Calculated properties

When AsI3 (#148) is calculated with HSE06+D3, the calculated smallest valence-to-conduction band separation at the same k-point is 2.84 eV.
We ran GAM on titanium niobium nitride (Ti3NbN4) (#221) and found that its average DOS within approximately ±0.2 eV of the Fermi level is 0.470 states/eV per atom, its isotropic shear modulus μ (Hill approximation) is 165.8 GPa, its modulus of elasticity (Hill average) is 411.1 GPa, its stiffness matrix element C11 is 582.7 GPa, its stiffness matrix element C12 is 103.1 GPa and its stiffness matrix element C44 is 129.1 GPa.